Fe2Pt6Au (space group C2/m) / r2SCAN meta-GGA / convex hull distance ΔE_hull 77 meV/atom / crystal binding energy relative to isolated atoms 5.39 eV atom⁻¹ / DOS at EF 0.68 per eV per atom / γ_band 14.49 mJ/(mol K²) / theoretical density 18.2 g/cm^3 / formation energy E_f calculated with spin–orbit coupling (SOC) -0.176 eV atom⁻¹
Co2HfIn (space group Fm-3m) / r2SCAN meta-GGA / convex hull distance ΔE_hull 0.0 meV/atom / crystal binding energy relative to isolated atoms 4.86 eV atom⁻¹ / DOS at EF 0.27 per eV per atom / γ_band 2.52 mJ/(mol K²) / theoretical density 11.19 g/cm^3 / formation energy E_f calculated with spin–orbit coupling (SOC) -0.305 eV atom⁻¹
Ag2ZrIn (space group Fm-3m) / r2SCAN meta-GGA / convex hull distance ΔE_hull 60 meV/atom / crystal binding energy relative to isolated atoms 3.61 eV atom⁻¹ / DOS at EF 0.36 per eV per atom / γ_band 3.40 mJ/(mol K²) / theoretical density 9.08 g/cm^3
Y6Sb3AsSe2 (space group C2/m) / r2SCAN+rVV10 / convex hull distance ΔE_hull 17 meV/atom / crystal binding energy relative to isolated atoms 5.28 eV atom⁻¹ / DOS at EF 0.28 per eV per atom / γ_band 7.9 mJ/(mol K²) / theoretical density 5.87 g/cm^3 / formation energy E_f calculated with spin–orbit coupling (SOC) -1.708 eV atom⁻¹
LaRuPd2Ga4 (space group R-3m) / r2SCAN meta-GGA / convex hull distance ΔE_hull 77 meV/atom / crystal binding energy relative to isolated atoms 4.37 eV atom⁻¹ / DOS at EF 0.42 per eV per atom / γ_band 8.00 mJ/(mol K²) / theoretical density 8.55 g/cm^3
La2FeIr2 (space group Immm) / r2SCAN meta-GGA / convex hull distance ΔE_hull 63 meV/atom / crystal binding energy relative to isolated atoms 5.93 eV atom⁻¹ / DOS at EF 0.67 per eV per atom / γ_band 7.85 mJ/(mol K²) / theoretical density 10.9 g/cm^3 / formation energy E_f calculated with spin–orbit coupling (SOC) -0.566 eV atom⁻¹
Y12Rh6Sn (space group Im-3) / r2SCAN meta-GGA / convex hull distance ΔE_hull 69 meV/atom / crystal binding energy relative to isolated atoms 5.17 eV atom⁻¹ / DOS at EF 0.12 per eV per atom / γ_band 5.5 mJ/(mol K²) / theoretical density 6.17 g/cm^3 / formation energy E_f calculated with spin–orbit coupling (SOC) -0.673 eV atom⁻¹
Hf6CoAs2 (space group P-62m) / r2SCAN meta-GGA / convex hull distance ΔE_hull 3 meV/atom / crystal binding energy relative to isolated atoms 6.11 eV atom⁻¹ / DOS at EF 0.53 per eV per atom / γ_band 11.34 mJ/(mol K²) / theoretical density 12.69 g/cm^3 / formation energy E_f calculated with spin–orbit coupling (SOC) -0.713 eV atom⁻¹
La2MgCu3 (space group P-3m1) / r2SCAN meta-GGA / convex hull distance ΔE_hull 83 meV/atom / crystal binding energy relative to isolated atoms 3.64 eV atom⁻¹ / DOS at EF 0.68 per eV per atom / γ_band 9.66 mJ/(mol K²) / theoretical density 6.29 g/cm^3
Cs3Au2I7 (space group I4/mmm) / r2SCAN+rVV10 / convex hull distance ΔE_hull 41 meV/atom / crystal binding energy relative to isolated atoms 2.62 eV atom⁻¹ / DOS at EF 0.14 per eV per atom / γ_band 4.0 mJ/(mol K²) / theoretical density 5.65 g/cm^3 / formation energy E_f calculated with spin–orbit coupling (SOC) -0.929 eV atom⁻¹
Zr3CoGe2 (space group Pnma) / r2SCAN meta-GGA / convex hull distance ΔE_hull 29 meV/atom / crystal binding energy relative to isolated atoms 5.66 eV atom⁻¹ / DOS at EF 0.53 per eV per atom / γ_band 7.56 mJ/(mol K²) / theoretical density 7.21 g/cm^3
ZrPd2Zn3 (space group P4mm) / r2SCAN meta-GGA / convex hull distance ΔE_hull 101 meV/atom / crystal binding energy relative to isolated atoms 3.50 eV atom⁻¹ / DOS at EF 0.47 per eV per atom / γ_band 6.66 mJ/(mol K²) / theoretical density 8.92 g/cm^3